Compound	Symmetry	System	Theory	Result
ZnAl4As4Se	R3m	-	r2SCAN0	calculated band gap 3.07 eV
InNbO4	Pnc2, No. 30	n-type carriers	HSE06 with spin–orbit coupling	highest power factor over relaxation time (300 K) 22 ×10¹⁰ W/(m K² s); highest power factor over relaxation time (600 K) 30 ×10¹⁰ W/(m K² s); highest power factor over relaxation time (900 K) 30 ×10¹⁰ W/(m K² s)
GeWF6	R-3, No. 148	-	DFT-HSE06	calculated least direct gap 2.03 eV
Ag2IrO4	C2/m, No. 12	-	DFT-r2SCAN	calculated band gap 0.00 eV
BaLaGaS4	P21/m	holes	HSE06 with spin–orbit coupling	Seebeck coefficient at 600 K (doping 1e+18 per cm³) 616 μV/K; Seebeck coefficient at 600 K (doping 1e+19 per cm³) 418 μV/K; Seebeck coefficient at 600 K (doping 1e+20 per cm³) 225 μV/K; Seebeck coefficient at 600 K (doping 1e+21 per cm³) 61 μV/K
Ag7TaS6	Pc	Fe on Ta's site	r2SCAN with HSE06 band edges	unpaired electrons (charge +1) 2; unpaired electrons (charge 0) 3; unpaired electrons (charge -1) 4; unpaired electrons (charge -2) 5
FePCl8	Pbcm, No. 57	-	DFT-HSE06	calculated least direct gap 3.82 eV
Sc4AuInC2	P-6m2	-	DFT-r2SCAN	volume 17.6 Å³ per atom